Simulation summary

Formula & Symmetry & Functional & Remark & Result \\
\hline
CdIr2O6 & P-31m & r2SCAN & - & E_hull 63 meV per atom; crystal binding energy relative to isolated atoms 4.49 eV per atom; calculated density 8.90 g/cc; formation energy with SOC -0.918 eV per atom \\
K2PmYS4 & P2/m & r2SCAN+rVV10 & 4f levels left out & E_hull 3 meV per atom; calculated density 3.48 g/cc \\